r²SCAN predicts that LaYV2O6 (P21/m) has a total magnetic moment of 0.00 μB per formula unit.

r2SCAN+rVV10 predicts that orthorhombic ScOCl (Pmmn, #59) has a total magnetic moment of 0.00 μB per formula unit.

r2SCAN+U gives cubic AgPb₂IO₆ (Pa-3, #205) a total magnetic moment of 0.00 μB per formula unit.

r²SCAN predicts that rhombohedral Ca₂Sn₃O₈ (R-3m, #166) has a total magnetic moment of 0.00 μB per formula unit.

r2SCAN+rVV10 gives stannite Cu₂BeSnS₄ a total magnetic moment of 0.00 μB per formula unit.

PBE gives cubic Cs₂CrSnCl₆ (Fm-3m, #225) a total magnetic moment of 4.0 μB per formula unit.

r²SCAN gives cubic LuN (Fm-3m, #225) a total magnetic moment of 0.00 μB per formula unit.

r²SCAN gives orthorhombic V₂GaGe₂ (Cmce, #64) a total magnetic moment of 0.00 μB per formula unit.

optB88-vdW gives beta-CoAl a total magnetic moment of 0.00 μB per formula unit.

r²SCAN predicts that cubic HoBi (Fm-3m, #225) (remark: 4f moments left out) has a total magnetic moment of 0.00 μB per formula unit.

r2SCAN+U predicts that cubic CeCu₃Os₄O₁₂ (Im-3, #204) has a total magnetic moment of 8.89 μB per formula unit.

r²SCAN predicts that Pb3TeO4I2 (Amm2) has a total magnetic moment of 0.00 μB per formula unit.

r²SCAN predicts that tetragonal Fe₉ZnGe₂ (I4/mmm, #139) has a total magnetic moment of 22.91 μB per formula unit.

GAM predicts that rhombohedral RuPt₂AgAu₄ (R-3m, #166) (remark: another spin order may be lower) has a total magnetic moment of 2.43 μB per formula unit.

r2SCAN+rVV10 predicts that orthorhombic GaTeI (Pnma, #62) has a total magnetic moment of 0.00 μB per formula unit.

r²SCAN gives tetragonal Ba₂BiH (P4/nmm, #129) a total magnetic moment of 0.00 μB per formula unit.

r2SCANh gives marcasite CrSb₂ (remark: in its own antiferromagnetic order) a total magnetic moment of 0.00 μB per formula unit.

r²SCAN predicts that rhombohedral Mn₄Co₈Ga₃Si (R-3m, #166) has a total magnetic moment of 17.83 μB per formula unit.

r²SCAN predicts that tetragonal PdSc₂O₄ (I4/mmm, #139) has a total magnetic moment of 0.00 μB per formula unit.

r2SCAN+rVV10 gives monoclinic MgZnSe₄ (P2₁/c, #14) a total magnetic moment of 0.00 μB per formula unit.

PBEsol predicts that orthorhombic CaZrMn₂Co₂ (Imm2, #44) (remark: another spin order may be lower) has a total magnetic moment of 4.91 μB per formula unit.

r2SCAN+rVV10 predicts that Rh2Ge3Te3 (P1) has a total magnetic moment of 0.00 μB per formula unit.

r²SCAN predicts that MnCo2Pd5 (Cmmm) (remark: another spin order may be lower) has a total magnetic moment of 9.42 μB per formula unit.

r2SCAN+rVV10 predicts that Si3Se2S4 (Fdd2) has a total magnetic moment of 0.00 μB per formula unit.